Simulation summary

compound  symmetry  case  functional  remark  result
rooseveltite (bismuth arsenate)  -  V$_\text{Bi}$ center, in the growth environment that most promotes this defect  r²SCAN with HSE06 band edges  -  formation energy with Fermi level in mid gap 1.83 eV
La2Au  I4/mcm  -  r²SCAN  -  cohesive energy 4.34 eV/atom; density 8.35 g/cm³; formation energy with spin-orbit coupling -0.598 eV/atom
γ-yttrium disilicate  No. 14  C$_\text{O}$ center, site at 0 0 0, multiplicity 2, Wyckoff letter a  r²SCAN with HSE06 band edges  further charges may be stable  transition level above valence band (+4/0) 2.27 eV; transition level below conduction band (+4/0) 4.45 eV; transition level above valence band (0/-1) 3.76 eV; transition level below conduction band (0/-1) 2.97 eV; transition level above valence band (-1/-2) 4.67 eV; transition level below conduction band (-1/-2) 2.06 eV
Sr2InTaO6  I4/m  Li on Sr's site  r²SCAN with HSE06 band edges  The perfect crystal gains by a distortion that a defect or a carrier set off in another calculation, so it is probably unstable at 0 K, and these numbers are for the undistorted form  unpaired electrons (charge +2) 1; unpaired electrons (charge +1) 0.00; unpaired electrons (charge 0) 1; unpaired electrons (charge -1) 0.00
amorphous Ge$_{11}$In$_{12}$Te$_{77}$  -  -  r²SCAN+rVV10  a learned potential made the glass  mean Born charge (Ge) 2.28 e; mean Born charge (In) 3.00 e; mean Born charge (Te) -0.79 e
Ag$_{2}$S$_{4}$SiZn  No. 31  F$_\text{S}$ center, site at 0 0.39 0.85, multiplicity 2, Wyckoff letter a  HSE06  -  transition level above valence band (+1/-1) 2.04 eV; transition level below conduction band (+1/-1) 0.50 eV
K$_{3}$Se$_{3}$Si  No. 12  -  r²SCAN+rVV10  -  volume 30.0 Å³/atom
BInPtRh$_{2}$  No. 123  -  r²SCAN  -  electrons per atom (filled shells, In 5p) 1.9; band centre from the Fermi level (filled shells, In 5p) -4.04 eV; electrons per atom (filled shells, B 2p) 2.4; band centre from the Fermi level (filled shells, B 2p) -5.37 eV
HfIrRhSn  No. 119  -  r²SCAN  -  absorption of a small sphere in water (400 to 700 nm) 9.3 μm²/μm³; absorption of a small sphere in water (700 to 1350 nm) 2.9 μm²/μm³
Ba$_{2}$CuO$_{3}$  No. 71  -  r²SCAN shifted to the HSE06 gap  -  calculated onset above band gap 0.56 eV; onset of direct absorption at 10 per μm 3.08 eV; direct absorption at 589 nm 0.00 per μm; efficiency of an ideal solar cell 0.5 μm thick by direct absorption 2.9 %
cubic CdSe(110)/orthorhombic Ag$_{2}$O$_{3}$(010)  -  -  r²SCAN+rVV10  -  work of separation 2.06 J/m²; shortest distance across 1.70 Å; interface dipole -0.320 eV
zinc-blende gallium arsenide  -  Se$_\text{As}$–Be$_\text{Ga}$ complex  r²SCAN  -  lowest energy found relative to the nearest pair (charge 0, 4.7 Å apart) 0.19 eV